First-principles data

Crystal & Symmetry & Functional & Result \\
\hline
CrAg3S4 & P-43m & GGA-PBEsol & unit cell volume (Z = 1) 203.3 Å³; volume per atom 25.41 Å³ \\
Mg2ZnO3 & Immm & GGA-PBEsol & unit cell volume (Z = 2) 113.7 Å³; volume per atom 9.471 Å³ \\
Y2ScAlS6 & R3 & TM & unit cell volume (hexagonal axes, 30 atoms) 645.3 Å³ \\
K2PtPaO6 & Fm-3m & r²SCAN & unit cell volume (40 atoms) 562.0 Å³ \\
PbMgGeS4 & I-4 & r²SCAN & unit cell volume 335.3 Å³; number of formula units Z 2 \\
TaNbW2O8 & Cmm2 & GGA-PBEsol & unit cell volume 273.8 Å³; number of formula units Z 2 \\
Cu2ScGaO4 & P-3m1 & MACE-MPA-0 (machine-learned potential) & unit cell volume (8 atoms) 99.36 Å³ \\
V6CrGe & P-3 & r²SCAN & unit cell volume (Z = 3) 313.5 Å³ \\
Sr2Ca2As2O & I4/mmm & r2SCAN+rVV10 & unit cell volume (14 atoms) 339.8 Å³ \\
Rb2Al2Sb2O7 & P-3m1 & r²SCAN & unit cell volume (Z = 1) 235.2 Å³; volume per atom 18.09 Å³ \\
Ti3GeN & Cmcm & HSE & unit cell volume 263.4 Å³; number of atoms in the cell 20; volume per atom 13.17 Å³ \\
Pb5Se4Te & R-3m & GGA-PBEsol & unit cell volume (hexagonal axes) 880.2 Å³; number of formula units Z 3 \\
Ti7Ge & Pnma & r²SCAN & unit cell volume 542.4 Å³; number of formula units Z 4 \\
Fr2MoOCl5 & I4mm & HSE & unit cell volume (Z = 2) 598.6 Å³ \\
PrTbH2Br4 & P-6m2 & r2SCAN+rVV10 & unit cell volume (8 atoms) 186.6 Å³ \\
L12 NbRh3 & - & PET-OMAD-S (machine-learned potential) & unit cell volume (Z = 1) 56.79 Å³ \\